Simulation summary

We ran DFT-r2SCAN on V13W3 (space group Amm2, no. 38) and found that its atomic volume is 13.8 Å³ per atom.
When S2Sc4Si (space group Cmcm, no. 63) is calculated with DFT-r2SCAN, the magnetic moment per atom is 0.00 Bohr magnetons per atom.
We ran r²SCAN shifted to the HSE06 gap+SOC on ClKPbS (space group R3m, no. 160) and found that its RI at 589 nm (polarization ⊥ c) is 2.45 and its nc(589 nm) is 2.22.
We ran r²SCAN+rVV10 shifted to the HSE06 gap on Cu(CO)(HSO4) (space group P21/c, no. 14) and found that its RI (long-wavelength limit) is 1.64, its ε∞ is 2.70, its index of refraction n for 589 nm light is 1.67, its Δn (long-wavelength limit) is 0.214, its birefringence at 589 nm is 0.235 and its reciprocal dispersive power is 38.
When F4H2Mg (space group Fddd, no. 70) is calculated with DFT-r2SCAN, the calculated band-gap energy is 8.45 eV.
We ran DFT-r2SCAN on AgMg5S6 (space group C2/m, no. 12) and found that its optical reflectivity R at 450 nm is 12 %, its optical reflectivity R at 550 nm is 11 %, its optical reflectivity R at 633 nm is 14 % and its optical reflectivity R at 650 nm is 15 %.
When BiGaTe (space group Pm, no. 6) (for T = 600 K) is calculated with r²SCAN+rVV10, the median mean free path Λ of thermal energy carriers is 13 nm, the median phonon group velocity (heat-carrying modes) is 1.2 km s⁻¹ and the median phonon lifetime (heat-carrying modes) is 12 ps.
When CoGeO6Te (space group P-31c, no. 163) is calculated with r²SCAN+U, the n(Co 3d) per atom summed over filled states is 7.1, the centroid of the occupied Co 3d PDOS (E_VBM = 0) is -2.18 eV, the n(Ge 4s) per atom summed over filled states is 0.6, the centroid of the occupied Ge 4s PDOS (E_VBM = 0) is -7.97 eV, the n(Ge 4p) per atom summed over filled states is 0.9 and the centroid of the occupied Ge 4p PDOS (E_VBM = 0) is -4.96 eV.
We ran DFT-r2SCAN on CaGe2NiZn (space group I-4m2, no. 119) and found that its avg. Bader charge (Ca) is 1.39 e, its avg. Bader charge (Ni) is -0.27 e, its avg. Bader charge (Zn) is 0.16 e and its avg. Bader charge (Ge) is -0.64 e.
When Ag3Mg3Pd2 (space group P-62m, no. 189) is calculated with DFT-r2SCAN, the EFG Vzz (Mg) is 1.18 ×10²¹ V/m², the (Vxx − Vyy)/Vzz at the Mg site is 0.80, the magnitude of CQ(Mg) is 5.69 MHz, the highest ν_NQR(Mg) is 1.55 MHz, the EFG Vzz (Pd) is -1.57 ×10²¹ V/m² and the (Vxx − Vyy)/Vzz at the Pd site is 0.00.
When AlO3Sn (space group P-31m, no. 162) is calculated with DFT-PBEsol, the minimum optical phonon frequency ω_min at the Γ point (imaginary modes negative) is 135.6 cm-1.
When PtRu (space group P4/nmm, no. 129) is calculated with DFT-r2SCAN, the lattice constant a is 2.712 Å, the lattice parameter c is 7.824 Å, the volumetric mass density is 17.09 g/cm3, the average nearest-neighbour interatomic distance is 2.655 Å and the minimum nearest-neighbour distance is 2.598 Å.